First-principles data

| crystal | symmetry | case | measured | functional | remark | formation enthalpy [eV atom⁻¹] |
|---|---|---|---|---|---|---|
| Pb2SBr2 | #166 | - | - | SCAN+rVV10 | - | -0.9 |
| A15 V3Sn | Pm-3n | - | formation enthalpy -0.173 eV/atom (cubic, 298 K) | DFT-r2SCAN | - | -0.1 |
| Ba8RhPdAg2 | #10 | - | - | DFT-r2SCAN | - | -0.3 |
| InAlS2 | #62 | - | - | r2SCAN+rVV10 | - | -0.9 |
| KIrTe2 | #166 | - | - | r2SCAN+rVV10 | - | -0.6 |
| LaRu3Ni2 | #191 | - | - | LAK | doubtful: it includes the strain energy of another functional's geometry | 0.0 |
| CaThGa3 | Cmcm | - | - | DFT-r2SCAN | - | -0.7 |
| Bi2VSbO8 | P2/c | 2 + 2 superlattice | - | TM | - | -1.8 |